C2Ta4TlZn (P-6m2, #187) was studied in PET-OMAD-S (machine-learned potential), where its stiffness matrix element C44 equals 96.73 GPa, its Hill-averaged Poisson ratio equals 0.286, its longitudinal sound velocity vl (polycrystalline) equals 4.478 km/s, its transverse elastic wave velocity in the polycrystal equals 2.449 km/s and its θD^el equals 331.6 K.

Within r2SCAN with HSE06 band edges, the Al_i defect in aluminum tantalate (Pbcn, #60) (growth conditions giving the lowest defect formation energy) (remark: further charges may be stable) is found to have a formation energy E_f of the defect with charge +3 for a Fermi level at the top of the valence band of -9.73 eV and a formation energy E_f of the defect with charge +2 for a Fermi level at the top of the valence band of -5.54 eV.

AlBa2In3Se4Te4 (Pm, #6) was studied in PBEsol, where its K0 equals 24 GPa.

MgZn5S4Se2 (P3m1) (-2% biaxial strain in the (0001) plane) was studied in PBEsol, where its wavenumber of the lowest-lying optical phonon at the Brillouin zone centre (negative if imaginary) equals 32.62 cm-1, its one-third of the trace of the high-frequency dielectric tensor equals 6.114, its orientationally averaged refractive index in the long-wavelength limit equals 2.473 and its Δn (ne − no) equals 0.023.

Hole carriers in potassium cuprate(III) (Cmcm, #63) was studied in HSE06 + SOC, where its Seebeck coefficient α for a doping density of 1e+18/cm³ at 300 K equals 728 μV K⁻¹, its Seebeck coefficient α for a doping density of 1e+19/cm³ at 300 K equals 530 μV K⁻¹, its Seebeck coefficient α for a doping density of 1e+20/cm³ at 300 K equals 334 μV K⁻¹ and its Seebeck coefficient α for a doping density of 1e+21/cm³ at 300 K equals 151 μV K⁻¹.

hexagonal lanthanum oxide (+0.8% isotropic strain within the (10-10) plane) was studied in r2SCAN, where its wavenumber of the lowest-lying optical phonon at the Brillouin zone centre (negative if imaginary) equals 101.4 cm-1, its average lattice thermal conductivity at 300 K equals 3.573 W/m·K, its basal-plane (⊥ c) lattice thermal conductivity at T = 300 K equals 3.655 W/m·K, its κL,c(300 K) equals 3.409 W/m·K and its average lattice thermal conductivity of the isotopically pure crystal at 300 K equals 3.574 W/m·K.

Within r2SCAN+rVV10, niobium triselenide (P21/m, #11) is found to have a centroid of the Nb-projected phonon DOS of 196 cm-1 and a centroid of the Se-projected phonon DOS of 161 cm-1.

Within r2SCAN+rVV10, CdZnSe2 (I-42d) is found to have an averaged Cd self-IFC of 92 N/m, an averaged Zn self-IFC of 98 N/m and an averaged Se self-IFC of 131 N/m.

Within r2SCAN, Al3NiPtRh (P4mm, #99) is found to have an average volume per atom of 13.1 Å³/atom.

The Au_Pt defect in Ge4Pd2Pt (R-3m, #166) (site fraction 1/4) was studied in rev-vdW-DF2 (remark: doubtful: it includes the strain energy of another functional's geometry), where its ΔE_sub equals 0.88 eV.

Cd0.625Mg0.375S/Zn0.8125Mg0.1875Se on ZnSe(001) was studied in HSE06 + SOC, where its CBO (Zn0.8125Mg0.1875Se relative to Cd0.625Mg0.375S) equals 0.422 eV, its VBO (Cd0.625Mg0.375S relative to Zn0.8125Mg0.1875Se) equals -0.759 eV, its theoretical band gap of Cd0.625Mg0.375S equals 2.826 eV and its theoretical band gap of Zn0.8125Mg0.1875Se equals 2.490 eV.

Within HSE06 + SOC, free carriers (electrons) in zircon-type scandium phosphate is found to have a Seebeck coefficient α for a doping density of 1e+18/cm³ at 600 K of -851 μV K⁻¹, a Seebeck coefficient α for a doping density of 1e+19/cm³ at 600 K of -653 μV K⁻¹, a Seebeck coefficient α for a doping density of 1e+20/cm³ at 600 K of -454 μV K⁻¹ and a Seebeck coefficient α for a doping density of 1e+21/cm³ at 600 K of -255 μV K⁻¹.

Within PET-OMat-S (machine-learned potential), In2CO (P-4m2) is found to have a wavenumber of the lowest-lying optical phonon at the Brillouin zone centre (negative if imaginary) of 117.2 cm-1, an average lattice thermal conductivity at 300 K of 29.86 W/m·K, a basal-plane (⊥ c) lattice thermal conductivity at T = 300 K of 33.48 W/m·K, a κL,c(300 K) of 22.60 W/m·K and an average lattice thermal conductivity of the isotopically pure crystal at 300 K of 30.07 W/m·K.

Within r2SCAN, RhSiSr2 (Amm2, #38) is found to have a spectral reflectance R(λ) at 450 nm of 53 %, a spectral reflectance R(λ) at 550 nm of 49 %, a spectral reflectance R(λ) at 633 nm of 52 % and a spectral reflectance R(λ) at 650 nm of 52 %.

Within r2SCAN, Ba3In3Zn2 (Cmcm, #63) is found to have a second-order elastic constant C11 of 51.6 GPa, a second-order elastic constant C12 of 25.1 GPa, a second-order elastic constant C13 of 12.2 GPa, a second-order elastic constant C22 of 44.6 GPa, a second-order elastic constant C23 of 16.4 GPa and a second-order elastic constant C33 of 65.5 GPa.

Within r2SCAN, K2HfF6 (Fm-3m) is found to have a ratio of bulk to shear moduli (K/G) of 2.74, a longitudinal sound velocity of 2.58 km/s, a sound velocity vT (shear mode) of 1.28 km/s, a mean sound speed of 1.43 km/s, a ΘD of 166 K and a minimum lattice thermal conductivity κ_min of 0.43 W/m·K.

Within r2SCAN+rVV10, Se6Sn3Te (P21/m, #11) is found to have a Sn 5s contribution to N(EF) in states per eV per Sn atom of 0.005, a Sn 5p contribution to N(EF) in states per eV per Sn atom of 0.001, a Te 5s contribution to N(EF) in states per eV per Te atom of 0.00, a Te 5p contribution to N(EF) in states per eV per Te atom of 0.002 and a Se 4p contribution to N(EF) in states per eV per Se atom of 0.006.

Within HSE06, NScZr (P-6m2, #187) is found to have a theoretical bandgap energy of 0.00 eV.

ordered Sn0.5Ge0.25Si0.25 (Pmm2, #25) was studied in PBEsol, where its wavenumber of the lowest-lying optical phonon at the Brillouin zone centre (negative if imaginary) equals 48.36 cm-1.

CaLa4Ru (P21/m, #11) was studied in r2SCAN, where its minimum lanthanum–ruthenium bond distance d_min equals 2.72 Å and its minimum calcium–lanthanum bond distance d_min equals 3.61 Å.

silver tantalate (R-3c, #167) (at T = 300 K) was studied in r2SCAN, where its CV equals 2.82 MJ/(m³ K) and its third-order anharmonic force in classically sampled thermal configurations as a percent of the harmonic force equals 15.

HfO6Pb2Zr (P1, #1) (6 GPa) was studied in r2SCAN, where its wavenumber of the lowest-lying optical phonon at the Brillouin zone centre (negative if imaginary) equals 32.38 cm-1.

The Fe_Hf defect in hafnium disulfide (Fd-3m, #227) (growth conditions giving the lowest defect formation energy) was studied in r2SCAN with HSE06 band edges (remark: further charges may be stable), where its defect formation energy at mid-gap equals 1.42 eV.

Within r2SCAN+rVV10, Mo(110) on ZnAl2O4(001) (spinel structure) (remark: this method failed a lab check: a work of adhesion's change between two substrates) is found to have an ideal work of separation of 1.24 J/m2, a work of adhesion (capped at twice the metal surface energy) of 1.24 J/m2 and a wetting angle of 129 deg.

Within r2SCAN+rVV10, BiLa3Te3 (R-3, #148) is found to have a Bader volume averaged over La sites of 24.4 Å3, a Bader volume averaged over Bi sites of 45.0 Å3 and a Bader volume averaged over Te sites of 45.9 Å3.

Within HSE06+BSE, orthorhombic calcium chloride (Pnnm, #58) is found to have an EB of the lowest-lying direct exciton of 1.286 eV, an excitation energy of the lowest-lying bright excitonic state of 5.822 eV and a 589 nm refractive index with excitonic contributions included of 1.852. When it is measured, the refractive index is 1.52 (at 589 nm, 298 K).

Within r2SCAN, Au6MgZn12 (R-3, #148) is found to have a hyperbolic spectral bandwidth Δ(ħω) of 0.00 eV and an interband ε2 averaged over 800–2500 nm of 51.

Within r2SCAN, CaAl2O4 (P21) is found to have a static dielectric constant of 8.7.

Within r2SCAN, Rh8V (I4/mmm, #139) is found to have a real part of the relative permittivity at 633 nm of -35 and an imaginary part of the relative permittivity at 633 nm of 40.

Cl6CsNpSr (P-31c, #163) was studied in r2SCAN+U, where its unsigned on-site spin magnetic moment (Np, w/ SOC) equals 3.58 μ_B and its spin contribution to the total magnetic moment with SOC equals 3.88 μB per formula unit.

Ga4Sn (C2/m, #12) was studied in r2SCAN, where its second-order elastic constant C11 equals 83.5 GPa, its second-order elastic constant C12 equals 48.7 GPa, its second-order elastic constant C13 equals 43.7 GPa, its second-order elastic constant C22 equals 74.9 GPa, its second-order elastic constant C23 equals 43.4 GPa and its second-order elastic constant C33 equals 60.2 GPa.

CrTa (Pm-3m, #221) was studied in r2SCAN, where its ΔHf equals 0.11 eV/atom.